{"formula": "cubic CdRh₂O₄", "sg": "Fd-3m", "xc": "r2SCAN meta-GGA", "Cd RMS displacement per axis at 298 K [Å]": 0.080, "Rh RMS displacement per axis at 298 K [Å]": 0.059, "O RMS displacement per axis at 298 K [Å]": 0.074}
{"formula": "orthorhombic Y₂NCl₃", "sg": "Pbcn", "xc": "r2SCAN meta-GGA", "Y RMS displacement per axis at 298 K [Å]": 0.084, "N RMS displacement per axis at 298 K [Å]": 0.085, "Cl RMS displacement per axis at 298 K [Å]": 0.126}